First-principles data

Task: estimate the r²SCAN result for Ir2AuSi4 [R-3m].
Answer: permittivity at 633 nm (ε1) -2.7 and permittivity at 633 nm (ε2) 11

Q: What does r²SCAN+rVV10 give for Bi5Pt2Ba4 [P2/m]?
A: The permittivity at 633 nm (ε1) is 1.1 and the permittivity at 633 nm (ε2) is 12.

Q: What does r²SCAN give for IrRh6Mg [Fm-3m]?
A: The permittivity at 633 nm (ε1) is -35 and the permittivity at 633 nm (ε2) is 26.

Task: estimate the r²SCAN result for VSb2 [I4/mcm].
Answer: permittivity at 633 nm (ε1) 16 and permittivity at 633 nm (ε2) 26

Q: What does r²SCAN give for Ga2Rh3Ti [P4/mmm]?
A: The permittivity at 633 nm (ε1) is 4.9 and the permittivity at 633 nm (ε2) is 20.

Task: estimate the r²SCAN result for SnPd2Y5 [I4/mcm].
Answer: permittivity at 633 nm (ε1) -3.3 and permittivity at 633 nm (ε2) 16

Task: estimate the r²SCAN result for Rh3Co3Ta2 [Pmmm].
Answer: permittivity at 633 nm (ε1) 21 and permittivity at 633 nm (ε2) 40

Q: What does r²SCAN give for ZrRh6In5 [Cmmm]?
A: The permittivity at 633 nm (ε1) is 5.7 and the permittivity at 633 nm (ε2) is 19.

Task: estimate the r²SCAN result for Y5SeS5 [C2/m].
Answer: permittivity at 633 nm (ε1) -1.3 and permittivity at 633 nm (ε2) 1.3

Q: What does r²SCAN give for Al3Ga2Sr2Ba [P63/mmc]?
A: The permittivity at 633 nm (ε1) is 1.1 and the permittivity at 633 nm (ε2) is 23.

Task: estimate the r²SCAN result for ZnRh5 [C2/m].
Answer: permittivity at 633 nm (ε1) -26 and permittivity at 633 nm (ε2) 25

Task: estimate the r²SCAN result for Pt3BiO6 [Cmmm].
Answer: permittivity at 633 nm (ε1) 9.5 and permittivity at 633 nm (ε2) 5.3

Task: estimate the r²SCAN result for Ir3Tm5 [P63/mcm].
Answer: permittivity at 633 nm (ε1) -4.5 and permittivity at 633 nm (ε2) 25

Q: What does r²SCAN give for Ca3AgIn3Si2 [P-62m]?
A: The permittivity at 633 nm (ε1) is 9.9 and the permittivity at 633 nm (ε2) is 31.

Q: What does r²SCAN give for Pt3MgCa2Si4 [P-4m2]?
A: The permittivity at 633 nm (ε1) is -8.2 and the permittivity at 633 nm (ε2) is 11.

Q: What does r²SCAN give for IrRh3Y2P4 [P-4m2]?
A: The permittivity at 633 nm (ε1) is 2.1 and the permittivity at 633 nm (ε2) is 17.

Q: What does r²SCAN give for MgHf2Pt2 [P4/mbm]?
A: The permittivity at 633 nm (ε1) is -0.76 and the permittivity at 633 nm (ε2) is 14.

Task: estimate the r²SCAN result for PtCa2Si3 [P6/mmm].
Answer: permittivity at 633 nm (ε1) 7.7 and permittivity at 633 nm (ε2) 9.5

Task: estimate the r²SCAN result for MgGa5 [Cm].
Answer: permittivity at 633 nm (ε1) -50 and permittivity at 633 nm (ε2) 27

Q: What does r²SCAN give for CrW4Ta5 [P4/mmm]?
A: The permittivity at 633 nm (ε1) is -1.5 and the permittivity at 633 nm (ε2) is 16.

Q: What does r²SCAN give for ZrMg5 [P-1]?
A: The permittivity at 633 nm (ε1) is -9.3 and the permittivity at 633 nm (ε2) is 23.

Q: What does r²SCAN give for Pt5Pd5Hf2 [C2/m]?
A: The permittivity at 633 nm (ε1) is -0.13 and the permittivity at 633 nm (ε2) is 25.

Task: estimate the r²SCAN result for Sn2Pd2Sc [Pmmn].
Answer: permittivity at 633 nm (ε1) 1.8 and permittivity at 633 nm (ε2) 19

Q: What does r²SCAN give for Pt6Pd2B [Fm-3m]?
A: The permittivity at 633 nm (ε1) is -14 and the permittivity at 633 nm (ε2) is 19.

Task: estimate the r²SCAN result for Pt9Zn2Sb [P4/mmm].
Answer: permittivity at 633 nm (ε1) 1.3 and permittivity at 633 nm (ε2) 45

Task: estimate the r²SCAN result for ZnNi2HfSb2 [I-42d].
Answer: permittivity at 633 nm (ε1) 15 and permittivity at 633 nm (ε2) 18

Q: What does r²SCAN give for AlPdAu2 [Fmmm]?
A: The permittivity at 633 nm (ε1) is -9.3 and the permittivity at 633 nm (ε2) is 16.

Task: estimate the r²SCAN result for GaZnDy [P63/mmc].
Answer: permittivity at 633 nm (ε1) -4.9 and permittivity at 633 nm (ε2) 13

Task: estimate the r²SCAN+rVV10 result for AuAg3Sr2Sb4 [P-4m2].
Answer: permittivity at 633 nm (ε1) 8.7 and permittivity at 633 nm (ε2) 11

Task: estimate the r²SCAN result for Zn6HfMg2 [Immm].
Answer: permittivity at 633 nm (ε1) -14 and permittivity at 633 nm (ε2) 23

Task: estimate the r²SCAN result for Ru5CrSc2B2 [P4/mbm].
Answer: permittivity at 633 nm (ε1) 1.3 and permittivity at 633 nm (ε2) 34

Task: estimate the r²SCAN result for SnHf2C [R3m].
Answer: permittivity at 633 nm (ε1) 4.2 and permittivity at 633 nm (ε2) 16